* Al4AsBi3 in #25: PBEsol G_H 25.57 GPa, Young's modulus (Voigt–Reuss–Hill average) 65.20 GPa, ν_H 0.275, polycrystalline longitudinal elastic wave velocity v_l 3.799 km/s, polycrystalline shear wave velocity 2.116 km/s, Debye characteristic temperature from elastic data 227.2 K
* LaBiO2S in P21/m: PBEsol G_H 24.56 GPa, Young's modulus (Voigt–Reuss–Hill average) 66.86 GPa, maximum phonon frequency at Γ (simulation cell) 442.2 cm⁻¹, ν_H 0.361, polycrystalline longitudinal elastic wave velocity v_l 4.030 km/s, polycrystalline shear wave velocity 1.880 km/s
* SnPb2CaTe4 in #123: MACE-MPA-0 (machine-learned potential) G_H 21.18 GPa, Young's modulus (Voigt–Reuss–Hill average) 53.65 GPa, C11 64.77 GPa, C12 36.41 GPa, C13 12.45 GPa, C33 92.31 GPa
* AuNa4I2Cl in #2: PET-MAD-S 1.6 (machine-learned potential) G_H 11.49 GPa, Young's modulus (Voigt–Reuss–Hill average) 29.01 GPa, ν_H 0.262, polycrystalline longitudinal elastic wave velocity v_l 2.922 km/s, polycrystalline shear wave velocity 1.659 km/s, Debye characteristic temperature from elastic data 179.3 K
* PbSnBa2O6 in #225: LDA G_H 90.14 GPa, Young's modulus (Voigt–Reuss–Hill average) 221.8 GPa, maximum phonon frequency at Γ (simulation cell) 733.3 cm⁻¹, ν_H 0.230, polycrystalline longitudinal elastic wave velocity v_l 5.714 km/s, polycrystalline shear wave velocity 3.382 km/s
* AlGa2PSb2 in #44: PBEsol G_H 34.78 GPa, Young's modulus (Voigt–Reuss–Hill average) 87.66 GPa, ν_H 0.260, empirically predicted hardness H_V 5.252 GPa, polycrystalline longitudinal elastic wave velocity v_l 4.748 km/s
* CsRb3C4N4 in Fmm2: N12 G_H 4.35 GPa, Young's modulus (Voigt–Reuss–Hill average) 11.67 GPa, E_mix (ref. RbCN and CsCN, both Pmmn) 3.347 meV/atom, ν_H 0.342, polycrystalline longitudinal elastic wave velocity v_l 2.716 km/s, polycrystalline shear wave velocity 1.329 km/s
* Co3ZrGe4 in #6: MACE-MPA-0 (machine-learned potential) G_H 44.35 GPa, Young's modulus (Voigt–Reuss–Hill average) 118.0 GPa, ν_H 0.330, polycrystalline longitudinal elastic wave velocity v_l 4.722 km/s, polycrystalline shear wave velocity 2.379 km/s, Debye characteristic temperature from elastic data 323.5 K
* ordered Mg0.5Hg0.25Zn0.25Se0.25Te0.75 in #25: PET-OMat-S (machine-learned potential) G_H 13.60 GPa, Young's modulus (Voigt–Reuss–Hill average) 36.36 GPa, ν_H 0.337, polycrystalline longitudinal elastic wave velocity v_l 3.316 km/s, polycrystalline shear wave velocity 1.645 km/s, Debye characteristic temperature from elastic data 173.0 K
* Cu3ZnTe4 in P-43m: SevenNet-l3i5 (machine-learned potential) G_H 4.86 GPa, Young's modulus (Voigt–Reuss–Hill average) 13.99 GPa, C11 42.92 GPa, C12 37.31 GPa, C44 7.01 GPa, ν_H 0.441
* SnCoMg in #129: PET-OMat-S (machine-learned potential) G_H 32.44 GPa, Young's modulus (Voigt–Reuss–Hill average) 84.76 GPa, C11 127.7 GPa, C12 35.21 GPa, C13 46.54 GPa, C33 148.4 GPa
* CdInSbSe in R3m: PET-OMat-S (machine-learned potential) G_H 16.80 GPa, Young's modulus (Voigt–Reuss–Hill average) 43.83 GPa, C11 63.95 GPa, C12 25.67 GPa, C13 21.71 GPa, C33 69.91 GPa